Simulation summary

r²SCAN run on Mn2Pt3Zn in P4/mmm finished: Mn 3d partial density of states at the Fermi level per eV per Mn atom = 0.14, Pt 5d partial density of states at the Fermi level per eV per Pt atom = 0.096, Zn 3d partial density of states at the Fermi level per eV per Zn atom = 0.006
PET-OMAD-S (machine-learned potential) run on rhombohedral LiCNS in R3m, rhombohedral (remark: without LO-TO splitting) finished: ω_max(Γ) = 2178 cm-1
r2SCAN with HSE06 band edges run on monoclinic Ga4SiO8 in C2/m, monoclinic, Ga self-interstitial (remark: further charges may be stable) finished: zero-phonon line for hole capture in charge state +1 = 2.72 eV, reorganisation energy λ for hole capture by a centre of charge +1 = 1.53 eV, mean phonon energy of the q → q + 1 hole-capture transition with q = +1 = 50 meV, HR factor S, lower limit (h⁺ capture, charge state +1) = 30.9, classical barrier for nonradiative hole capture in charge state +1 = 0.23 eV, emission maximum assuming radiative hole capture by a center of charge +1 = 1.19 eV
r²SCAN run on monoclinic CuAs2Te in C2/m, monoclinic finished: B0 = 66 GPa